Simulation summary

Q: What does r²SCAN give for Ca3PbSe4 in P4/mmm?
A: The m_h* (harmonic average over directions) is 0.187 mₑ, the G_H is 32.99 GPa, the Young's modulus E in the Hill approximation is 81.68 GPa, the stiffness matrix element C11 is 94.92 GPa and the stiffness matrix element C12 is 42.71 GPa.

Q: What does GGA-PBEsol give for monoclinic SnZn5S3TeSe2 in Cm (remark: doubtful)?
A: The m_h* (harmonic average over directions) is 0.348 mₑ.